MgCoC (space group P2/m) / r2SCAN / volume of the conventional unit cell: 1072 Å³ / number of formula units Z: 24 / volume per atom: 14.89 Å³
Te15Br2Cl2 (space group P1) / r²SCAN+rVV10 / volume of the unit cell (19 atoms): 665.9 Å³ / volume per atom: 35.05 Å³
LaCN (space group C2/m) / r2SCAN / unit cell volume: 206.2 Å³ / number of formula units Z: 4
RhPd5Sn2 (space group Pbam) / r2SCAN / volume of the unit cell: 253.9 Å³ / number of atoms in the cell: 16
Be2Zn3S3Te2 (space group R3m) / PBEsol / volume of the unit cell (hexagonal axes, Z = 3): 614.1 Å³
hafnium selenite (space group P-3) / r²SCAN+D4 / unit-cell volume: 137.2 Å³ / number of atoms in the cell: 9 / volume per atom: 15.24 Å³
germanium dibromide (space group P21/c) / r²SCAN+rVV10 / cell volume V (Z = 8): 714.7 Å³ / volume per atom: 29.78 Å³
BaPbZr2O6 (space group Amm2) / SCAN / volume of the conventional unit cell: 294.5 Å³ / number of formula units Z: 2
Cd3Zn8 (space group C2/m) / PBEsol / unit cell volume: 362.1 Å³ / number of formula units Z: 2
Co3CuIn4 (space group P3m1) / r²SCAN+rVV10 / unit-cell volume (Z = 1): 140.4 Å³
TiO2 (space group P63/mmc) / Buckingham (force field) / conventional cell volume (12 atoms): 306.0 Å³
B3 aluminum antimonide / PET-OMat-S (machine-learned potential) / cell volume V (Z = 4): 241.8 Å³